Task: estimate the r2SCAN result for tetragonal CsTi₂As₂ [I4/mmm, #139].
Answer: magnetic moment 0.00 μB/formula unit

Task: estimate the r2SCAN result for ThRu3B2 [P6/mmm].
Answer: magnetic moment 0.00 μB/formula unit

Task: estimate the r2SCAN result for monoclinic HfNTe [P2/c, #13].
Answer: magnetic moment 0.00 μB/formula unit

Q: What does r2SCAN+U give for rhombohedral CeSc(BO₃)₂ [R-3, #148]?
A: The magnetic moment is 1.0 μB/formula unit.

Task: estimate the HSE06 result for Ni2Co4Al3 [P-3m1] (remark: another spin order may be lower).
Answer: magnetic moment 7.3 μB/formula unit

Q: What does r2SCAN give for orthorhombic ScMoAs [Pnma, #62]?
A: The magnetic moment is 0.00 μB/formula unit.

Q: What does r2SCAN give for orthorhombic Cu₄HfO₄ [Immm, #71]?
A: The magnetic moment is 0.00 μB/formula unit.

Task: estimate the HSE06 result for Mn6FeGaO2 [Fm-3m] (remark: another spin order may be lower).
Answer: magnetic moment 23.28 μB/formula unit

Task: estimate the r2SCAN+D3(BJ) result for V2Pt3Se5Te5 [Cm] (remark: another spin order may be lower).
Answer: magnetic moment 2.29 μB/formula unit

Q: What does r2SCAN give for monoclinic Fe₅Te₄ [C2/m, #12]?
A: The magnetic moment is 0.00 μB/formula unit.

Task: estimate the PBE+U result for tetragonal Sr₃RuCoO₇ [I4mm, #107].
Answer: magnetic moment 0.00 μB/formula unit

Task: estimate the HSE06 result for orthorhombic CrFeB₂ [Amm2, #38].
Answer: magnetic moment 3.74 μB/formula unit

Task: estimate the MS2 result for hexagonal vanadium diboride.
Answer: magnetic moment 0.00 μB/formula unit

Q: What does r2SCAN give for rhombohedral Cr₃W₃Pt₂ [R32, #155] (remark: another spin order may be lower)?
A: The magnetic moment is 4.24 μB/formula unit.

Task: estimate the r2SCAN result for Ni5Ag7Zn2Al2Ge2 [P4/mmm].
Answer: magnetic moment 0.00 μB/formula unit

Task: estimate the r2SCAN+rVV10 result for monoclinic Ba₃La₂PuTe₆ [C2/m, #12].
Answer: magnetic moment 5.98 μB/formula unit

Q: What does r2SCAN+rVV10 give for trigonal Al₂Sn₃N₄ [P3m1, #156] (remark: the magnetic order is undecided)?
A: The magnetic moment is 0.01 μB/formula unit.

Q: What does rev-vdW-DF2 give for hexagonal CaTe (calcium monotelluride) [P6₃/mmc, #194]?
A: The magnetic moment is 0.00 μB/formula unit.

Q: What does r2SCAN give for orthorhombic SrMg₃In [Pmma, #51]?
A: The magnetic moment is 0.00 μB/formula unit.

Task: estimate the r2SCAN result for Pr4Cu2O7 [C2/m] (remark: 4f moments left out).
Answer: magnetic moment 0.00 μB/formula unit

Task: estimate the optPBE-vdW result for hexagonal ZrMn₆GaPb₅ [P-6m2, #187] (remark: not the ground state).
Answer: magnetic moment 13.93 μB/formula unit

Task: estimate the r2SCAN result for In2SiO5 [P21/c].
Answer: magnetic moment 0.00 μB/formula unit

Task: estimate the PW91 result for orthorhombic W₃Mn₃B₄ [Amm2, #38] (remark: other calculations of this phase find no net moment).
Answer: magnetic moment 5.26 μB/formula unit

Q: What does r2SCAN give for tetragonal Cs₂Cu₂TiSe₄ [P4₂/mcm, #132]?
A: The magnetic moment is 0.00 μB/formula unit.

Task: estimate the r2SCAN result for tetragonal ThRu₂P₂ [I4/mmm, #139].
Answer: magnetic moment 0.00 μB/formula unit

Q: What does r2SCAN give for Li3Ce2NpS6 [C2/m]?
A: The magnetic moment is 0.00 μB/formula unit.

Task: estimate the HSE06 result for monoclinic NiPtCu₂ [C2/m, #12] (remark: other calculations of this phase find no net moment).
Answer: magnetic moment 1.13 μB/formula unit

Q: What does PBEsol give for tetragonal Sr₂FeO₃Cl [P4/nmm, #129] (remark: not the ground state)?
A: The magnetic moment is 4.33 μB/formula unit.

Task: estimate the r2SCAN result for spinel ZnSc₂O₄.
Answer: magnetic moment 0.00 μB/formula unit

Task: estimate the PBEsol result for double perovskite La₂CrFeO₆ [R-3, #148].
Answer: magnetic moment 2.0 μB/formula unit

Task: estimate the HSE06 result for rhombohedral FeCo₄ [R-3m, #166].
Answer: magnetic moment 11.09 μB/formula unit

Q: What does r2SCAN give for tetragonal SrCa₂PbSe₃S [P4/mmm, #123]?
A: The magnetic moment is 0.00 μB/formula unit.